r²SCAN gives Ba$_{2}$SrIrSe$_{6}$ (Fm$\bar{3}$m, cubic) a unit-cell volume of 1199 Å³, a number of formula units Z of 4 and a volume per atom of 29.98 Å³. r²SCAN predicts that W$_{5}$Si$_{6}$ (I4/mmm, tetragonal) has a unit-cell volume (22 atoms) of 304.3 Å³ and a volume per atom of 13.83 Å³. MACE-MPA-0 (machine-learned potential) gives ScTiFeRe$_{3}$ (R3m, rhombohedral) a unit-cell volume (hexagonal axes) of 291.6 Å³, a number of atoms in the cell of 18 and a volume per atom of 16.20 Å³. PET-OMat-S (machine-learned potential) gives AuInSn$_{2}$ (P4/mmm, tetragonal) a unit-cell volume (4 atoms) of 100.3 Å³ and a volume per atom of 25.08 Å³. PBEsol gives AuAgCu (Imm2, orthorhombic) a unit-cell volume (6 atoms) of 90.53 Å³ and a volume per atom of 15.09 Å³. PBEsol predicts that Ag3Cu (P-6m2) has a unit-cell volume (Z = 1) of 61.87 Å³. LDA predicts that BaAg$_{2}$PbSi (I4mm, tetragonal) has a unit-cell volume of 234.4 Å³ and a number of atoms in the cell of 10. PBEsol gives Mg$_{2}$PtO$_{4}$ (Cmmm, orthorhombic) a unit-cell volume (14 atoms) of 154.8 Å³ and a volume per atom of 11.06 Å³. MS-B86bl predicts that KMgCuSe$_{2}$ (P2/c, monoclinic) has a unit-cell volume (Z = 2) of 281.6 Å³. r2SCAN+SOC predicts that La$_{4}$BiSb$_{3}$ (Pm$\bar{3}$m, cubic) has a unit-cell volume (8 atoms) of 284.7 Å³. PBE gives ordered In$_{0.75}$Al$_{0.25}$Sb (Amm2, orthorhombic) a unit-cell volume of 557.6 Å³, a number of atoms in the cell of 16 and a volume per atom of 34.85 Å³. r²SCAN predicts that Nb$_{3}$TiC$_{2}$N$_{2}$ (P3m1, trigonal) has a unit-cell volume (8 atoms) of 85.54 Å³ and a volume per atom of 10.69 Å³. r²SCAN gives Lu2Rh3Al9 (Cmcm) a unit-cell volume (Z = 4) of 905.0 Å³ and a volume per atom of 16.16 Å³. HSE06 gives ZrSnO$_{3}$ (R$\bar{3}$, rhombohedral) a unit-cell volume (hexagonal axes) of 589.2 Å³ and a number of atoms in the cell of 30. r²SCAN predicts that Pt$_{4}$Bi$_{3}$SbAs$_{4}$ (R3, rhombohedral) has a unit-cell volume (hexagonal axes) of 771.6 Å³ and a number of formula units Z of 3. LDA predicts that Sb$_{2}$O$_{3}$ (Iba2, orthorhombic) has a unit-cell volume (Z = 4) of 305.6 Å³. r²SCAN predicts that kotulskite (PdTe) (P63/mmc) has a unit-cell volume of 86.92 Å³ and a number of formula units Z of 2. r2SCAN+D3(BJ) gives PF5 (P4/n) a unit-cell volume of 145.2 Å³ and a number of atoms in the cell of 12. PET-OMat-S (machine-learned potential) gives Cu$_{3}$Se$_{2}$ (P4mm, tetragonal) a unit-cell volume of 85.07 Å³, a number of atoms in the cell of 5 and a volume per atom of 17.01 Å³. r²SCAN predicts that HfZrTiNi$_{2}$Pd$_{2}$As$_{4}$ (Pm, monoclinic) has a unit-cell volume of 183.7 Å³ and a number of atoms in the cell of 11. r²SCAN predicts that PdGaAl2 (P21/m) has a unit-cell volume of 127.7 Å³ and a number of formula units Z of 2. r²SCAN gives Sr2Y3ScO8 (Pmn21) a unit-cell volume of 392.5 Å³ and a number of atoms in the cell of 28. r²SCAN gives Mg2Si (Fm-3m) a unit-cell volume of 254.6 Å³ and a number of formula units Z of 4. r²SCAN gives ordered K$_{0.5}$Na$_{0.5}$B$_{5}$C (I4mm, tetragonal) a unit-cell volume of 273.8 Å³, a number of atoms in the cell of 28 and a volume per atom of 9.780 Å³. PBEsol predicts that NaCu$_{7}$O$_{4}$ (C2/m, monoclinic) has a unit-cell volume of 319.4 Å³, a number of formula units Z of 2 and a volume per atom of 13.31 Å³. r²SCAN gives BiCuIrO$_{6}$ (Pc, monoclinic) a unit-cell volume (18 atoms) of 209.2 Å³. PBEsol gives Mn$_{3}$CoPtNi (P4mm, tetragonal) a unit-cell volume (Z = 1) of 75.74 Å³ and a volume per atom of 12.62 Å³. HSE06 gives In2GeS (I-42d) a unit-cell volume of 446.1 Å³, a number of atoms in the cell of 16 and a volume per atom of 27.88 Å³. r²SCAN predicts that HfC (P6$_{3}$/mmc, hexagonal) has a unit-cell volume of 52.84 Å³ and a number of atoms in the cell of 4. r²SCAN predicts that CoCuZnGa (P4mm) has a unit-cell volume (4 atoms) of 49.20 Å³. r2SCAN+rVV10 gives Ti$_{3}$Ge (Pm$\bar{3}$m, cubic) a unit-cell volume of 63.32 Å³, a number of atoms in the cell of 4 and a volume per atom of 15.83 Å³. r²SCAN gives TlAlF$_{4}$ (I4/mcm, tetragonal) a unit-cell volume (24 atoms) of 328.3 Å³.